DFT results

1. ScPd₇As₂ (No. 139): r²SCAN conventional cell volume (Z = 2) 326.0 Å³
2. BeB₁₁C₃ (No. 8): r²SCAN conventional cell volume 225.3 Å³, number of atoms in the cell 30, volume per atom 7.510 Å³